Sr6SnO8 (space group Fm-3m), N on O's site, site 24e at 0.21 0 0, in the growth that favours it most by r2SCAN with HSE06 band edges (remark: further charges may be stable) -> defect formation energy ΔH_D,q (q = +2, E_F = E_V) 0.45 eV, defect formation energy ΔH_D,q (q = +1, E_F = E_V) 1.60 eV, defect formation energy ΔH_D,q (q = 0, E_F = E_V) 2.98 eV, defect formation energy ΔH_D,q (q = -1, E_F = E_V) 5.61 eV
trigonal AgScSe2 (space group P-3m1, trigonal), selenium vacancy (V_Se), Δμ at the growth limit of lowest defect ΔH_f by r2SCAN with HSE06 band edges (remark: further charges may be stable) -> defect formation energy ΔH_D,q (q = +2, E_F = E_V) 1.34 eV, defect formation energy ΔH_D,q (q = +1, E_F = E_V) 1.94 eV, defect formation energy ΔH_D,q (q = 0, E_F = E_V) 2.20 eV